DFT results

crystal & space group & case & theory & remark & result \\
\hline
ZnAl2Se3S & P1 & electrons & r2SCAN + SOC & - & Seebeck coefficient S at room temperature and doping concentration 1e+18 cm⁻³ -319 μV/K; Seebeck coefficient S at room temperature and doping concentration 1e+19 cm⁻³ -142 μV/K; Seebeck coefficient S at room temperature and doping concentration 1e+20 cm⁻³ -46 μV/K \\
weberite-type La3TaO7 & Cmcm, no. 63 & n-type carriers & HSE06 + SOC & - & Seebeck coefficient S at room temperature and doping concentration 1e+18 cm⁻³ -614 μV/K; Seebeck coefficient S at room temperature and doping concentration 1e+19 cm⁻³ -417 μV/K; Seebeck coefficient S at room temperature and doping concentration 1e+20 cm⁻³ -229 μV/K; Seebeck coefficient S at room temperature and doping concentration 1e+21 cm⁻³ -60 μV/K \\
MgInF5 & C2/c & holes & HSE06 + SOC & The holes are so heavy that they may hop rather than move in bands, which the calculation assumes & Seebeck coefficient S at room temperature and doping concentration 1e+18 cm⁻³ 764 μV/K; Seebeck coefficient S at room temperature and doping concentration 1e+19 cm⁻³ 566 μV/K; Seebeck coefficient S at room temperature and doping concentration 1e+20 cm⁻³ 370 μV/K; Seebeck coefficient S at room temperature and doping concentration 1e+21 cm⁻³ 184 μV/K \\
monoclinic Zn2Pt3O8 & C2/m, no. 12 & n-type carriers & r2SCAN + SOC & - & Seebeck coefficient S at room temperature and doping concentration 1e+18 cm⁻³ -636 μV/K; Seebeck coefficient S at room temperature and doping concentration 1e+19 cm⁻³ -439 μV/K; Seebeck coefficient S at room temperature and doping concentration 1e+20 cm⁻³ -251 μV/K; Seebeck coefficient S at room temperature and doping concentration 1e+21 cm⁻³ -94 μV/K \\